| Compound | Space group | Functional | Result |
|---|---|---|---|
| Ca3Mg2Cu2As4 | P-3m1 | vdW-DF3-opt1 | volume of the unit cell (11 atoms) 229.1 Å³ |
| Al3Te4Y | I422, #97 | SevenNet-0 (machine-learned potential) | volume of the unit cell 443.3 Å³; number of formula units Z 2; volume per atom 27.71 Å³ |